Calculated properties

1T-chromium ditelluride; r2SCAN+rVV10; cell volume V (Z = 1): 78.25 Å³
Cs2PtAuF6 (Fm-3m); SevenNet-l3i5 (machine-learned potential); cell volume V: 774.8 Å³; number of formula units Z: 4
LaCu (Pnma); r2SCAN; cell volume V: 197.4 Å³; number of atoms in the cell: 8
PF3 (Pnma); r2SCAN+D4; cell volume V (Z = 4): 274.4 Å³; volume per atom: 17.15 Å³
orthorhombic In₃Pd₂Sr (Cmcm, no. 63); r2SCAN; cell volume V (24 atoms): 550.8 Å³
monoclinic Ag₈Pd₃ (C2/m, no. 12); r2SCAN; cell volume V: 363.4 Å³; number of formula units Z: 2
orthorhombic mercury diiodide (Pnma, no. 62); r2SCAN+D4; cell volume V (Z = 4): 490.4 Å³
monoclinic CCrHfN (Cm, no. 8); PBEsol; cell volume V (Z = 2): 81.34 Å³
monoclinic Mg₅Se₂Te₃ (C2/m, no. 12); PET-OMAD-S (machine-learned potential); cell volume V: 470.6 Å³; number of formula units Z: 2
H5AsP2O10 (P-1); r2SCAN+D3(BJ); cell volume V: 168.8 Å³; number of formula units Z: 1
orthorhombic Bi₂MgSr₂ (Cmc2₁, no. 36); PBEsol; cell volume V: 692.5 Å³; number of atoms in the cell: 20
orthorhombic GeMg₆SiSn (Imm2, no. 44); TPSS; cell volume V (18 atoms): 417.0 Å³
hexagonal AlAuTi (P6₃/mmc, no. 194); r2SCAN; cell volume V (6 atoms): 98.16 Å³
orthorhombic B₂Co₂Y (Fddd, no. 70); PBE; cell volume V (Z = 8): 483.2 Å³
monoclinic Hf₃S₁₂Sc₄ (C2/m, no. 12); r2SCAN+D4; cell volume V: 833.0 Å³; number of atoms in the cell: 38
Mg6RhAu2 (P-3m1); r2SCAN; cell volume V: 160.4 Å³; number of atoms in the cell: 9; volume per atom: 17.82 Å³
triclinic C₈H₂₆B₂N₄ (P1̄, no. 2); HSE06+D3; cell volume V: 296.5 Å³; number of atoms in the cell: 40
TlWH2Cl8 (P-1); r2SCAN+U+rVV10; cell volume V (12 atoms): 275.8 Å³; volume per atom: 22.98 Å³
Rh2FeSn (I4/mmm); PBE+D3; cell volume V (Z = 2): 118.2 Å³
TaWTi2C4 (P3m1); PBEsol; cell volume V: 85.14 Å³; number of atoms in the cell: 8
cubic GaRhRuZr (F4̄3m, no. 216); r2SCAN; cell volume V: 245.8 Å³; number of atoms in the cell: 16; volume per atom: 15.36 Å³
MnZnSn (P4/nmm); r2SCAN (remark: not the ground state); cell volume V (Z = 2): 109.8 Å³
TiVSi4 (F222); PET-OMat-S (machine-learned potential); cell volume V: 323.1 Å³; number of atoms in the cell: 24; volume per atom: 13.46 Å³
tetragonal Au₅Ca₄Sr (P4/mmm, no. 123); r2SCAN; cell volume V: 242.1 Å³; number of atoms in the cell: 10
rhombohedral Ir₄P₄S₃Te (R3, no. 146); PBEsol; cell volume V (hexagonal axes): 568.9 Å³; number of atoms in the cell: 36; volume per atom: 15.80 Å³
Ta2Hf5 (I4/mmm); optB88-vdW; cell volume V: 294.2 Å³; number of formula units Z: 2
rhombohedral AsBInN (R3m, no. 160); PBEsol; cell volume V (hexagonal axes): 177.2 Å³; number of atoms in the cell: 12; volume per atom: 14.77 Å³
tetragonal Al₄Ga (I4/mmm, no. 139); MACE-MPA-0 (machine-learned potential); cell volume V: 167.3 Å³; number of formula units Z: 2; volume per atom: 16.73 Å³
LuBiO3 (R3c); r2SCAN; cell volume V (hexagonal axes, Z = 6): 457.4 Å³
NiAs-type titanium monoantimonide (P6₃/mmc, no. 194); r2SCAN+rVV10; cell volume V: 87.16 Å³; number of atoms in the cell: 4
YCuO3 (R-3c); WC; cell volume V (hexagonal axes, Z = 6): 316.9 Å³
tetragonal LaSbSn₂ (P4/mmm, no. 123); r2SCAN+rVV10; cell volume V (4 atoms): 110.1 Å³; volume per atom: 27.52 Å³